## monoclinic C₆H₈CoO₄ in P2/c
r2SCAN+rVV10 results
bulk modulus B: 21 GPa

## tetragonal La₃Cu₄P₄O₂ in I4/mmm
r2SCAN results
worst-axis ρ0λ: 133 ×10⁻¹⁶ Ω m²

## orthorhombic TaTiPd₄Zn₂ in Cmmm
PBEsol results
remark: doubtful: it relaxed to a cell whose proportions differ from the given one's by over 8%
formation enthalpy: -0.5 eV per atom

## Sr2TiRuO6 in I4/mmm
r2SCAN+D3(BJ) results
average DOS within approximately ±0.4 eV of the Fermi level: 0.215 states/eV per atom
spin polarisation in the vicinity of the Fermi level: -97.78 %
maximum atom-resolved spin moment: 1.248 μB

## tetragonal Fe₃Pd₁₂Ga in P4/mmm
r2SCAN results
V/N: 14 Å³/atom

## triclinic Ru₃Al₂Si₃ in P1̄
r2SCAN with spin–orbit coupling results
remark: The undoped crystal's own electrons and holes change the coefficient by 10 μV/K or more up to 10¹⁸ per cm³ at 300 K, up to 10¹⁹ at 600 K and up to 10²⁰ at 900 K, and the second set's often at heavier doping and lower temperature too. Those values hang on the gap, and on giving electrons and holes the same relaxation time. HSE06 gives these bands a gap of 0.60 eV
Seebeck coefficient along the maximum-conductivity direction at zero doping and T = 300 K: 140 uV/K
Seebeck coefficient along the maximum-conductivity direction at zero doping and T = 600 K: 151 uV/K
Seebeck coefficient along the maximum-conductivity direction at zero doping and T = 900 K: 150 uV/K
intrinsic Seebeck coefficient along the second most conductive axis at 300 K: 239 uV/K
intrinsic Seebeck coefficient along the second most conductive axis at 600 K: 161 uV/K
intrinsic Seebeck coefficient along the second most conductive axis at 900 K: 171 uV/K

## trigonal HfZr₂Se₆ in P3̄m1, temp. 300 K
r2SCAN+rVV10 results
lattice thermal conductivity κL of an individual 100 nm crystallite along the a axis: 6.3 W/m-K
b-axis κph within one 100 nm crystallite: 6.3 W/m-K
single-grain lattice thermal conductivity κl (c axis, 100 nm grain): 0.58 W/m-K

## cubic Zr₃GaC in Pm3̄m
r2SCAN, from the Fermi surface results
mean plasma energy ħω_p: 3.42 eV

## monoclinic Al₂Se₂S in C2/m
r2SCAN+rVV10 results
valence-band density-of-states effective mass: 2.2 m_e
effective valence band density of states (300 K): 8e+19 per cm³
energy separation between the two highest valence bands: 0.24 eV

## monoclinic BiSbAlS₄Br in Cm, (001) in-plane biaxial strain of -2.4%, no out-of-plane cell relaxation
HSE06+D3(BJ) results
lowest zone-center optical phonon frequency (negative if imaginary): 62.36 cm-1

## monoclinic Bi₂InTe₃SeCl in Cm
r2SCAN results
effective mass of electrons: 0.28 m_e

## monoclinic Ga₂TiO₅ in C2/c, electron transport
HSE06 with spin–orbit coupling results
Seebeck coefficient S at T = 300 K and doping concentration 1e+18 cm⁻³: -626 uV/K
Seebeck coefficient S at T = 300 K and doping concentration 1e+19 cm⁻³: -427 uV/K
Seebeck coefficient S at T = 300 K and doping concentration 1e+20 cm⁻³: -230 uV/K
Seebeck coefficient S at T = 300 K and doping concentration 1e+21 cm⁻³: -57 uV/K

## monoclinic ReCr₅ in P2/m
PBEsol results
remark: doubtful: it relaxed to a cell whose proportions differ from the given one's by over 8%
net spin moment: 0.0 μB per atom

## V2Zn3HgGa2 in Fmmm
PBEsol results
formation enthalpy: 0.0 eV per atom

## monoclinic Sr₂PtI in P2₁/m
r2SCAN+rVV10 results
density of states at the Fermi level with spin-orbit coupling: 0.40 per eV per atom

## MgBeSn2P4 in I-4, Mg vacancy
r2SCAN with HSE06 band edges results
remark: further charges may be stable
zero-phonon energy for hole capture at a centre of charge -2: 0.94 eV
lattice relaxation energy for hole capture by the -2 charge state: 0.12 eV
mean phonon energy ħω for hole capture at q = -2: 29 meV
lower bound on the HR factor for hole capture at charge -2: 4.3
classical hole capture barrier (q = -2): 1.37 eV
emission peak energy for radiative hole capture in charge state -2: 0.82 eV

## trigonal SbTe₂ in P3̄m1
r2SCAN+D4 results
E_exf: 20.56 meV Å⁻²

## hexagonal silicon pyrophosphate in P6₃/m, O-site F (F_O), most favourable growth environment for this defect, position 12i, (x, y, z) = (0.06, 0.33, 0.09)
r2SCAN with HSE06 band edges results
formation energy in the +1 charge state with the Fermi level at the valence band maximum: -2.59 eV
formation energy in the 0 charge state with the Fermi level at the valence band maximum: 2.16 eV
formation energy in the -1 charge state with the Fermi level at the valence band maximum: 6.26 eV

## Sc2O in R-3m
r2SCAN+rVV10, from the optical spectrum results
plasma frequency of the Drude term: 3.21 eV

## orthorhombic lanthanum chromium oxide in Imma
r2SCAN results
a-axis lattice constant: 5.468 Å
lattice parameter b: 7.735 Å
c-axis lattice parameter: 5.536 Å
mass density: 6.777 g/cm3
mean nearest-neighbor separation: 2.056 Å
experimental value: LaCrO3 (Pnma): density 6770 kg/m³ (298 K, theoretical density from lattice constants)

## tetragonal Ti₄Ag₃AuZn₈ in I4/mmm
PBEsol results
V/N: 15 Å³/atom

## VNiRu2 in P4/mmm
r2SCAN results
shear modulus G: 136 GPa
E: 352 GPa
Poisson's ratio ν: 0.29
mass density: 10.3 g/cm3
bulk modulus of elasticity: 282 GPa
A^U: 1.3

## trigonal RbPbLaCl₆ in P3̄1c
r2SCAN+rVV10 results
Pugh's ratio B/G: 3.54
longitudinal acoustic velocity: 2.48 km s⁻¹
shear-wave speed cs: 1.12 km s⁻¹
vm: 1.27 km s⁻¹
θ_Debye: 115 K
theoretical minimum κL: 0.24 W/m-K

## Cd5HgZn2Se8 in P3m1
PBEsol results
remark: without LO-TO splitting
highest optical phonon frequency at Γ: 224 cm-1